With r2SCAN+rVV10 with HSE06 band edges, we obtain for Pr on Cd's site in Cu2CdGeTeSe3 (Cm) (remark: 4f levels left out) a (0/+) defect level above the top of the valence band of 0.79 eV and a (0/+) defect level below the bottom of the conduction band of 0.01 eV.
With r2SCAN meta-GGA, we obtain for AlIn2 (I4/mcm, no. 140) a principal component of the electric field gradient at the indium site of -3.59 ×10²¹ V/m², an EFG asymmetry parameter η at the In site of 0.17, a magnitude of CQ(In) of 66.9 MHz, a highest pure quadrupole resonance frequency of indium of 11.1 MHz, a principal component of the electric field gradient at the aluminum site of -0.72 ×10²¹ V/m² and an EFG asymmetry parameter η at the Al site of 0.00.
Calculations on Au3AsS3 (P-3m1) with r2SCAN's bands fitted to HSE06's (with spin-orbit coupling) yield an electronic band gap used (HSE06 hybrid functional, spin-orbit effects included) of 1.75 eV.
With r2SCAN meta-GGA, we obtain for Pd3Cu3Ag (P63/m) an ε1 at 633 nm of -7.9 and an imaginary part of the dielectric function at 633 nm of 19.
With r2SCAN meta-GGA, we obtain for PdRaF4 (Cmc21, no. 36) a closest Pd–F contact distance of 2.13 Å and a closest Ra–F contact distance of 2.71 Å.
Calculations on CoUAs2 (P4/nmm, no. 129) with r2SCAN meta-GGA yield a bulk elastic modulus of 104 GPa.
With r2SCAN meta-GGA, we obtain for Au5AgPd2Ca2 (P4/mbm, no. 127) a principal component of the electric field gradient at the calcium site of -2.16 ×10²¹ V/m², an EFG asymmetry parameter η at the Ca site of 0.60, a magnitude of CQ(Ca) of 2.13 MHz, a highest pure quadrupole resonance frequency of calcium of 0.438 MHz, a principal component of the electric field gradient at the palladium site of -9.64 ×10²¹ V/m² and an EFG asymmetry parameter η at the Pd site of 0.42.
With DFT-LDA, we obtain for ordered NiSe1.5S0.5 (C2/m, no. 12) (C2/m atomic arrangement with 42% mixed pairs) a D(E) averaged from about 0.4 eV below to about 0.4 eV above EF of 0.499 states/eV per atom.
Calculations on spinel In5CuS8 with r2SCAN with spin–orbit coupling yield a spin splitting ΔEVB of 12 meV and a spin-orbit-induced spin splitting in the conduction band of 0.00 meV.
With r2SCAN meta-GGA, we obtain for Ag4Zn6F19 (C2) a relative change in magnetic moment per unit volumetric strain, (dM/M)/(dV/V) of -0.01 and an incompressibility K of 67.2 GPa.
Calculations on V_O in ZrSr2O4 (Pbam, no. 55) (Wyckoff site 4g, x = 0.21, y = 0.05, z = 0, growth conditions minimizing the defect's E_form) with r2SCAN with HSE06 band edges (remark: further charges may be stable) yield a formation energy at the VBM for charge state +2 of -6.54 eV, a formation energy at the VBM for charge state +1 of -3.40 eV and a formation energy at the VBM for charge state 0 of 0.74 eV.
Calculations on Heusler SnPd2Ho with r2SCAN meta-GGA yield a R(450 nm) of 25 %, a R(550 nm) of 56 %, a R(633 nm) of 58 % and a R(650 nm) of 59 %.